{"compound": "As2SeS2", "space_group": "P2_1/c, No. 14", "system": "at a temperature of 300 K", "method": "r²SCAN+rVV10", "frequency below which heat is carried (50%) [cm-1]": 31, "frequency below which heat is carried (90%) [cm-1]": 103}
{"compound": "10H-zinc sulfide", "system": "at a temperature of 300 K", "method": "DFT-r2SCAN", "frequency below which heat is carried (50%) [cm-1]": 54, "frequency below which heat is carried (90%) [cm-1]": 105}
{"compound": "Ca4P2Te", "space_group": "I-42d, No. 122", "system": "at a temperature of 300 K", "method": "r²SCAN+rVV10", "frequency below which heat is carried (50%) [cm-1]": 52, "frequency below which heat is carried (90%) [cm-1]": 185}
{"compound": "CrTiAsO6", "space_group": "P-31c, No. 163", "system": "at a temperature of 300 K", "method": "r²SCAN+U", "frequency below which heat is carried (50%) [cm-1]": 91, "frequency below which heat is carried (90%) [cm-1]": 224}